Computed values

Within r2SCAN meta-GGA, Pa3Ru2RhGa3 (P-62m) is found to have a CIELAB lightness of 77, a CIE 1976 a* coordinate of 0.00, a colour coordinate b* of -1 and a C* (CIELAB color) of 1.
Within r2SCAN meta-GGA, Sr2Ag3Sn (Pmc21) is found to have a tin electric field gradient (Vzz) of 5.40 ×10²¹ V/m² and an electric field gradient asymmetry η at the tin nucleus of 0.75.
Within r2SCAN meta-GGA, CuZnS2 (P-4m2) is found to have a worst-axis ρ0λ of 21.3 ×10⁻¹⁶ Ω m² and a spin polarisation of the current of -3 %.
Within r2SCAN meta-GGA, CaMgB14 (Imma) is found to have an electron band mass of 0.34 mₑ.